Calculated properties

Crystal & Space group & Case & measured & Theory & Remark & Result \\
\hline
bixbyite dysprosium(III) oxide & - & B$_{\mathrm{O}}$ center, under the most favorable growth conditions for the defect & - & r2SCAN with HSE06 band edges & further charges may be stable & defect formation energy at the valence band maximum (q = -3) 18.70 eV \\
corundum-type indium sesquioxide & - & Fe$_{\mathrm{In}}$ center, 1 in every 16 substituted & - & r²SCAN & - & cell spin magnetic moment 5 μB; largest on-site spin moment 4.040 μB \\
orpiment (As2S3) & P21/c & on the r2SCAN+rVV10 structure & As2S3 (phase not stated): smallest direct gap = 2.8 eV (single crystal, absorption) & HSE06 with spin-orbit coupling & - & computed smallest direct band-gap energy E$_g$,dir 2.93 eV \\
Cr2MnCo5 & I4/mmm & - & - & r²SCAN & - & Cr-site V$_{zz}$ -3.05 ×10²¹ V/m²; EFG asymmetry parameter η at the Cr site 0.00; absolute value of the nuclear quadrupole coupling constant of chromium 11.1 MHz; highest pure quadrupole resonance frequency of chromium 5.53 MHz; Mn-site V$_{zz}$ 0.34 ×10²¹ V/m²; EFG asymmetry parameter η at the Mn site 0.00 \\
rhombohedral YTiRh$_2$H$_{12}$ & R$\bar{3}$m, rhombohedral & - & - & r²SCAN & - & magnetic moment per atom 0.03 μ_B/atom \\
monoclinic cadmium formate dihydrate & P2$_1$/c, monoclinic & (010) slab, terminated by HO over O, from the bulk band edges & - & HSE & - & surface electron affinity (EA) 1.56 eV \\
cubic Sc$_3$AlO & Pm$\bar{3}$m, cubic & - & - & r²SCAN & - & rms electron speed at E$_F$ 0.37 ×10⁶ m/s; Allen–Dynes logarithmically averaged phonon energy 25 meV; ħω̄_2 30 meV; Eliashberg function moment 2∫ω α²F(ω) dω 370 meV²; phonon energy at 50% of the integrated e-ph coupling strength λ 26 meV; phonon cutoff energy 61 meV \\
A15 Cr$_3$Ge & - & (111) plane strained biaxially by -1.5% & - & PET-OMAD-S (machine-learned potential) & - & volume 11.4 A^3/atom \\
monoclinic Ti$_4$Mo$_3$ & C2/m, monoclinic & - & - & GGA-PBEsol & - & volume 15.6 A^3/atom \\
In3Sn3ReSi2O9 & R3m & - & - & r2SCANh & - & volume 13.8 A^3/atom \\
AgAl$_{0.733}$Sc$_{0.267}$O$_2$ & R$\bar{3}$m, rhombohedral & randomly mixed alloy & - & HSE & - & computed band gap in the presence of spin-orbit coupling 2.92 eV \\
monoclinic Sc$_6$AsP$_2$Sb$_2$Bi & C2/m, monoclinic & - & - & r²SCAN & - & computed E$_{gap}$ 0.00 eV \\